Calculations on a trigonal Mn3Si2Se6(0001) slab (P-31c) with r2SCAN yield a surface ionization energy of 5.36 eV.

With PBEsol, we obtain for trigonal ZnLiCsF6 (P312) an average volume per atom of 16.2 Å3/atom.